Simulation summary

## monoclinic BiAc$_{2}$Li$_{4}$Na$_{2}$Sb$_{3}$ (Cm)
DFT (PBEsol) results
unit cell volume: 611.2 Å³
number of formula units Z: 2

## rhombohedral AgCo$_{3}$Ru (R3m)
PET-OMat-S (machine-learned potential) results
volume of the unit cell (hexagonal axes, Z = 3): 195.0 Å³

## orthorhombic In$_{2}$GaP$_{3}$ (Imm2)
PET-MAD-S 1.6 (machine-learned potential) results
unit-cell volume: 285.3 Å³
number of formula units Z: 2
volume per atom: 23.77 Å³

## TiFeCo2Al2 (I4/mmm)
DFT (r2SCAN) results
unit cell volume: 283.9 Å³
number of formula units Z: 4
volume per atom: 11.83 Å³

## rhombohedral Al$_{2}$In$_{2}$As$_{3}$Sb (R3m)
DFT (PBEsol) results
cell volume V (hexagonal axes, 24 atoms): 646.9 Å³

## hexagonal Pt$_{9}$Sr$_{5}$P$_{7}$ (P$\bar{6}$)
r2SCAN+rVV10 results
unit cell volume (Z = 1): 386.4 Å³
volume per atom: 18.40 Å³

## trigonal InBiBaBr$_{6}$ (P$\bar{3}$1c)
r2SCAN+rVV10 results
unit cell volume: 702.0 Å³
number of formula units Z: 2

## triclinic GaFe$_{2}$AgTe$_{4}$ (P1)
DFT (PBEsol) results
remark: not the ground state
unit cell volume: 440.1 Å³
number of atoms in the cell: 16
volume per atom: 27.51 Å³

## rhombohedral Al$_{2}$In$_{3}$N$_{2}$P$_{3}$ (R3m)
MACE-MPA-0 (machine-learned potential) results
unit-cell volume (hexagonal axes, 30 atoms): 592.8 Å³

## hexagonal Al$_{3}$Nb$_{2}$Hf$_{3}$ (P6$_{3}$/mcm)
DFT (PBEsol) results
unit cell volume: 294.7 Å³
number of atoms in the cell: 16

## triclinic Ag$_{2}$Au$_{4}$Pd$_{5}$ (P$\bar{1}$)
DFT (r2SCAN) results
volume of the conventional unit cell: 178.4 Å³
number of formula units Z: 1
volume per atom: 16.22 Å³

## SrCuO2 (Cmcm)
DFT (r2SCAN) results
unit cell volume: 229.2 Å³
number of atoms in the cell: 16
volume per atom: 14.32 Å³

## gallium mononitride
DFT (PBEsol) results
cell volume: 45.43 Å³
number of formula units Z: 2

## ZnSnPAs (I212121)
HISS results
conventional cell volume: 378.3 Å³
number of atoms in the cell: 16

## tetragonal GaZn$_{2}$Zr (P4/mmm)
DFT (r2SCAN) results
volume of the conventional unit cell: 65.58 Å³
number of formula units Z: 1
volume per atom: 16.40 Å³

## Sr2NH (P-3m1)
DFT (r2SCAN) results
cell volume (4 atoms): 78.71 Å³
volume per atom: 19.68 Å³